Computed values

Calculations on ZnAlInSe4 in I-4 with DFT (PBEsol) yield a formation energy per atom of -0.68 eV atom⁻¹.
With HSE06 hybrid DFT, we obtain for K2Na2BeP2 in R-3m a theoretical minimum direct energy gap of 1.64 eV.
Calculations on La5Ru2Tl in I4/mcm with DFT (PBE) yield a ρ of 7.76 g/cm^3, a decomposition energy (negative if stable) of -28 meV atom⁻¹, a crystal binding energy relative to isolated atoms of 4.91 eV atom⁻¹ and a N(EF) of 1.10 per eV per atom.
With r2SCAN+rVV10, we obtain for K(HF)2(BF4) in C2/c a volume of 12.5 Å³/atom.
With r2SCAN meta-GGA, we obtain for MgMn4S8 in R-3m a volume of 19.3 Å³/atom.
With vdW-DF3-opt2, we obtain for KF5 in Fmm2 a theoretical E_gap of 1.59 eV.
Experiment gives BeTe (zinc blende, F-43m) a smallest direct gap of 4.1 eV (300 K, optical reflection). Experiment gives BeTe (zincblende, F-43m) a density of 5.09 g/cm³ (calculated (X-ray) density). With HSE06+D3, we obtain for beryllium telluride (BeTe) in P4/nmm a theoretical minimum direct energy gap of 2.33 eV, a ρ of 5.23 g/cm^3 and a decomposition energy (negative if stable) of 154 meV atom⁻¹.
Calculations on a (100)-oriented film of tin monophosphide (SnP) (thickness ~12 Å, In replacing the outermost Sn atoms) with DFT (PBEsol) (remark: doubtful) yield a mean density of states in a window of roughly ±0.2 eV centred on EF of 0.352 states/eV per atom.
With PBE+D3(BJ), we obtain for a 2D sheet of SbTaSe4 in Cm (1-layer-thick film) an energy of cleavage of 0.45 J/m2.
Calculations on SrRu2P2 in I4/mmm with r2SCAN+rVV10 yield a volume of 18.1 Å³/atom.
Calculations on Ni2Cu2AlIn in P3m1 (1 + 1 superlattice) with PW91 yield a formation energy per atom of 0.11 eV atom⁻¹.
Calculations on α-alane (aluminum hydride) (at 3 GPa) with DFT-LDA yield a Voigt–Reuss–Hill shear modulus of 56.45 GPa, a Young's modulus E in the Hill approximation of 127.0 GPa, a stiffness matrix element C11 of 118.9 GPa, a stiffness matrix element C12 of 4.53 GPa and a stiffness matrix element C13 of 30.73 GPa.